DFT results

We ran DFT-r2SCAN on Gd3Lu5O12 [R-3] and found that its cell volume (hexagonal axes, Z = 6) is 1748 Å³.